Calculations on α-Ga₄GeO₈ with r2SCAN yield a calculated Eg^dir of 3.08 eV.